DFT results

Task: estimate the r²SCAN result for PbTeF6 [P21/c].
Answer: constant-volume heat capacity at 50 K 57.6 J/(mol K), constant-volume heat capacity at 100 K 104.8 J/(mol K), constant-volume heat capacity at 200 K 154.4 J/(mol K), constant-volume heat capacity at 298 K 174.4 J/(mol K), constant-volume heat capacity at 600 K 192.8 J/(mol K) and constant-volume heat capacity at 1000 K 196.8 J/(mol K)

Q: What does r²SCAN+rVV10 give for amorphous Si66C34 at 2.531 g/cm³ (remark: a learned potential made the glass)?
A: The vibrational entropy at 300 K is 1.68 k_B per atom and the ZPVE is 84.1 meV/atom.

Task: estimate the r²SCAN result for tetragonal Nb5W4Mn [P4/mmm, #123].
Answer: ΔE_hull 50 meV/atom, crystal binding energy relative to isolated atoms 6.73 eV atom⁻¹, density of states at the Fermi energy 0.64 per eV per atom, Sommerfeld parameter γ from the bare DOS at EF 15.0 mJ/(mol K²), density 12.58 g/cm3 and SOC-corrected formation energy 0.007 eV atom⁻¹

Q: What does PBEsol+DMFT give for hexagonal iron monoboride (FeB) [P-6m2, #187] (-0.75% uniaxial strain along [1-100])?
A: The Sommerfeld coefficient is 2.664 mJ/(mol K²).
Experiment gives unstrained FeB (Pnma) a Sommerfeld coefficient of 10.33 mJ/(mol K²).

Q: What does r²SCAN give for orthorhombic YHf2F11 [Ibam, #72]?
A: The constant-volume heat capacity at 50 K is 59 J/(mol K), the constant-volume heat capacity at 100 K is 146 J/(mol K), the constant-volume heat capacity at 200 K is 249 J/(mol K), the constant-volume heat capacity at 298 K is 293 J/(mol K), the constant-volume heat capacity at 600 K is 333 J/(mol K) and the constant-volume heat capacity at 1000 K is 343 J/(mol K).

Q: What does r²SCAN give for orthorhombic Y2FeIr4B4 [Fmmm, #69]?
A: The ΔE_hull is 54 meV/atom, the crystal binding energy relative to isolated atoms is 6.72 eV atom⁻¹, the density of states at the Fermi energy is 0.17 per eV per atom, the Sommerfeld parameter γ from the bare DOS at EF is 4.4 mJ/(mol K²), the density is 12.01 g/cm3 and the SOC-corrected formation energy is -0.699 eV atom⁻¹.

Q: What does r²SCAN give for tetragonal CaRuRhB2 [I-4m2, #119]?
A: The ΔE_hull is 42 meV/atom, the crystal binding energy relative to isolated atoms is 5.78 eV atom⁻¹, the density of states at the Fermi energy is 0.33 per eV per atom, the Sommerfeld parameter γ from the bare DOS at EF is 3.85 mJ/(mol K²) and the density is 5.79 g/cm3.

Task: estimate the r²SCAN+rVV10 result for monoclinic ordered Ba1.5Ca0.5LaTe3 [C2/m, #12].
Answer: ΔE_hull 33 meV/atom, crystal binding energy relative to isolated atoms 4.66 eV atom⁻¹, density of states at the Fermi energy 0.40 per eV per atom, Sommerfeld parameter γ from the bare DOS at EF 5.58 mJ/(mol K²), density 5.52 g/cm3 and SOC-corrected formation energy -1.953 eV atom⁻¹

Task: estimate the PBEsol+DMFT result for tetragonal Hf4RuN4 [I4/m, #87].
Answer: Sommerfeld coefficient 20.115 mJ/(mol K²)

Q: What does r²SCAN give for tetragonal Co5Pt [P4/mmm, #123]?
A: The ΔE_hull is 73 meV/atom, the crystal binding energy relative to isolated atoms is 4.89 eV atom⁻¹, the density of states at the Fermi energy is 0.77 per eV per atom, the Sommerfeld parameter γ from the bare DOS at EF is 10.92 mJ/(mol K²), the density is 11.57 g/cm3 and the SOC-corrected formation energy is -0.003 eV atom⁻¹.

Q: What does r²SCAN+rVV10 give for monoclinic K3PaTi2Te6 [C2/m, #12]?
A: The ΔE_hull is 28 meV/atom, the crystal binding energy relative to isolated atoms is 3.97 eV atom⁻¹, the density of states at the Fermi energy is 0.22 per eV per atom, the Sommerfeld parameter γ from the bare DOS at EF is 6.4 mJ/(mol K²), the density is 5.22 g/cm3 and the SOC-corrected formation energy is -1.098 eV atom⁻¹.

Q: What does PBEsol+DMFT give for CoFe [P-6m2]?
A: The Sommerfeld coefficient is 13.678 mJ/(mol K²).